Ti3Pd4Sb4 (Pm) was studied in r2SCAN meta-GGA, where its convex hull distance ΔE_hull equals 98 meV/atom, its crystal binding energy relative to isolated atoms equals 4.25 eV/atom, its total density of states (TDOS) at E_F equals 0.27 per eV per atom, its Sommerfeld parameter γ from the bare DOS at E_F equals 7.0 mJ/(mol K²), its ρ_calc equals 8.20 g cm⁻³ and its E_form (SOC) equals -0.554 eV/atom.
Within r2SCAN+U, monoclinic Ru2Mn2Cu3CaO12 (C2/m) is found to have a convex hull distance ΔE_hull of 12 meV/atom, a total density of states (TDOS) at E_F of 0.09 per eV per atom, a Sommerfeld parameter γ from the bare DOS at E_F of 4.2 mJ/(mol K²) and a ρ_calc of 6.06 g cm⁻³.